r²SCAN predicts that K-type Eu2Si2O7 has a calculated E_g^dir of 0.36 eV. HSE gives SnGe2O4 in P42/mbc a calculated E_g^dir of 2.68 eV, a calculated E_g^SOC of 2.63 eV and a calculated direct band gap with SOC of 2.67 eV.